Computed values

Formula & Symmetry & Case & Functional & Remark & Result \\
\hline
LiThF$_5$ & I4$_1$/a & - & r2SCAN & - & nearest neighbours (Li–F) 1.92 Å; nearest neighbours (Th–F) 2.31 Å \\
Sr$_2$Pt$_3$O$_9$ & I23 & - & r2SCAN & without LO-TO splitting & top optical phonon 669 cm⁻¹ \\
Rb$_2$NaAl$_6$F$_{21}$ & C2 & point defect H$_\text{i}$, at the allowed chemical potentials that minimize its formation energy & r²SCAN with HSE06 band edges & By its imaginary polar vibration the perfect crystal would distort at 0 K, and these numbers are for the undistorted form & formation energy with Fermi level in mid gap 1.29 eV \\
CrPaOsO$_6$ & P$\bar{3}$1c & - & r²SCAN+U & - & mean Bader charge (Cr) 1.83 e; mean Bader charge (Pa) 2.93 e; mean Bader charge (Os) 2.11 e; mean Bader charge (O) -1.14 e \\
Ga$_2$Al$_3$P$_4$As & Imm2 & - & HSE06 & - & lattice constant a 3.899 Å; lattice constant b 3.899 Å; lattice constant c 27.55 Å; density 3.324 g/cm³; mean distance to the nearest neighbour 2.380 Å; shortest distance from P to its first shell of neighbours 2.373 Å \\
zincblende ZnS & F$\bar{4}$3m & - & r²SCAN with HSE06 band edges & - & p type limit above valence band -0.36 eV; n type limit below conduction band 0.12 eV \\
PbZrO$_3$ & Pnma & - & r2SCAN & - & elastic constant (C44) 75.6 GPa; elastic constant (C55) 77.4 GPa; elastic constant (C66) 78.6 GPa \\
AgSc$_3$As$_2$Te$_2$ & P$\bar{4}$m2 & - & PBEsol & - & mean electron mass 0.88 electron masses \\